DFT results

When Si on Sn's site in BaSnSi3O9 (P-6c2) is calculated with r2SCAN with HSE06 band edges, the number of unpaired electrons (q = +1) is 1 and the number of unpaired electrons (q = 0) is 0.00.
When Cl on O's site in C19H13BrO3S (P-1) (site 2i at 0.25 0.84 0.4) is calculated with r2SCAN+rVV10 with HSE06 band edges, the number of unpaired electrons (q = +1) is 0.00, the number of unpaired electrons (q = 0) is 1 and the number of unpaired electrons (q = -1) is 0.00.
When a F atom occupying an O lattice site (F_O) in scheelite-type barium tungstate is calculated with r2SCAN with HSE06 band edges, the number of unpaired electrons (q = +1) is 0.00, the number of unpaired electrons (q = 0) is 1 and the number of unpaired electrons (q = -1) is 0.00.
When Zn on Cu's site in Cu3PSe4 (Pmn21) (site 2a at 0 0.15 0) is calculated with r2SCAN with HSE06 band edges, the number of unpaired electrons (q = +1) is 0.00 and the number of unpaired electrons (q = 0) is 1.
When an O vacancy defect (Vac_O) in lithium triniobate (Cmcm) (4c site (0, 0.92, 0.25)) is calculated with r2SCAN with HSE06 band edges (remark: further charges may be stable), the number of unpaired electrons (q = +2) is 0.00, the number of unpaired electrons (q = +1) is 1 and the number of unpaired electrons (q = 0) is 0.00.
When an O vacancy defect (Va_O) in tetragonal scheelite bismuth vanadate (I4_1/a) is calculated with r2SCAN with HSE06 band edges (remark: further charges may be stable), the number of unpaired electrons (q = +2) is 0.00 and the number of unpaired electrons (q = +1) is 1.
When Al on Be's site in α-BeCl2 (Ibam) is calculated with r2SCAN+rVV10 with HSE06 band edges, the number of unpaired electrons (q = +1) is 0.00, the number of unpaired electrons (q = 0) is 1, the number of unpaired electrons (q = -1) is 0.00 and the number of unpaired electrons (q = -2) is 1.
We ran r2SCAN with HSE06 band edges on a N atom occupying an O lattice site (N_O) in T-yttrium tantalate (remark: further charges may be stable) and found that its number of unpaired electrons (q = +3) is 0.00, its number of unpaired electrons (q = +2) is 1, its number of unpaired electrons (q = 0) is 1 and its number of unpaired electrons (q = -1) is 0.00.
We ran r2SCAN+rVV10 with HSE06 band edges on a Sn vacancy defect (Vac_Sn) in BaAg2SnSeS3 (P1) (remark: further charges may be stable) and found that its number of unpaired electrons (q = -1) is 1 and its number of unpaired electrons (q = -2) is 0.00.
We ran r2SCAN with HSE06 band edges on interstitial As in CaZn2As2 (P-3m1) and found that its number of unpaired electrons (q = 0) is 1 and its number of unpaired electrons (q = -1) is 0.00.
When a F atom occupying an O lattice site (F_O) in aluminum tantalate (C2/m) (lattice site 4i, frac. coords [0.14, 0, 0.03]) is calculated with r2SCAN with HSE06 band edges, the number of unpaired electrons (q = +1) is 0.00 and the number of unpaired electrons (q = 0) is 1.
We ran r2SCAN with HSE06 band edges on a Si self-interstitial (Si_i) in α-silicon nitride (P31c) and found that its number of unpaired electrons (q = -4) is 0.00.
When a Mg vacancy defect (Vac_Mg) in MgGa4O7 (C2/c) is calculated with r2SCAN with HSE06 band edges (remark: further charges may be stable), the number of unpaired electrons (q = +2) is 0.00, the number of unpaired electrons (q = +1) is 1, the number of unpaired electrons (q = 0) is 2, the number of unpaired electrons (q = -1) is 1 and the number of unpaired electrons (q = -2) is 0.00.
We ran r2SCAN with HSE06 band edges on a H vacancy defect (Vac_H) in calcium hydroxychloride (P6_3mc) and found that its number of unpaired electrons (q = 0) is 1 and its number of unpaired electrons (q = -1) is 0.00.
We ran r2SCAN+rVV10 with HSE06 band edges on F on Se's site in TeSe5 (C2) (site 4c at 0.11 0.62 0.82) and found that its number of unpaired electrons (q = +1) is 0.00, its number of unpaired electrons (q = 0) is 1 and its number of unpaired electrons (q = -1) is 0.00.
When interstitial H in Ca4Al6O13 (I-43m) is calculated with r2SCAN with HSE06 band edges, the number of unpaired electrons (q = +1) is 0.00, the number of unpaired electrons (q = 0) is 1 and the number of unpaired electrons (q = -1) is 0.00.